DFT results

r2SCAN run on DyScSb2 (R-3m) finished: phonon-limited resistivity at 300 K along the best direction in r2SCAN = 18.85 μΩ cm, ratio of the highest to the lowest resistivity by direction in r2SCAN = 1.02, phonon-limited resistivity at 77 K by Ziman's formula in r2SCAN = 2.95 μΩ cm, rise of the phonon-limited resistivity with temperature at 300 K in r2SCAN = 0.362 % per K, Drude lifetime of the electrons at 300 K in r2SCAN = 40.7 fs, plasma energy in r2SCAN = 2.51 eV